Q: What does r2SCAN meta-GGA give for SnGe [P21]?
A: The volume of the unit cell (12 atoms) is 311.0 Å³ and the volume per atom is 25.92 Å³.

Q: What does r2SCAN+SOC give for MoPt3Zn2 [P4/mmm]?
A: The volume of the unit cell (6 atoms) is 86.96 Å³.

Q: What does PET-OMat-S (machine-learned potential) give for WTiCN [R3m]?
A: The volume of the unit cell (hexagonal axes) is 122.3 Å³ and the number of formula units Z is 3.

Q: What does r2SCAN meta-GGA give for LiMgH3 [R3]?
A: The volume of the unit cell (hexagonal axes) is 577.8 Å³ and the number of atoms in the cell is 60.

Q: What does DFT (PBE) give for K3CoO2 [P42/mnm]?
A: The volume of the unit cell is 268.2 Å³ and the number of atoms in the cell is 12.

Q: What does r2SCAN meta-GGA give for Zr2NbGe2 [P4/mbm]?
A: The volume of the unit cell (10 atoms) is 184.9 Å³.

Task: estimate the HSE06 hybrid DFT result for ZrRu3C [Pm-3m].
Answer: volume of the unit cell (5 atoms) 66.25 Å³

Task: estimate the DFT (PBEsol) result for SnSi3 [P-4m2].
Answer: volume of the unit cell 92.94 Å³, number of atoms in the cell 4 and volume per atom 23.23 Å³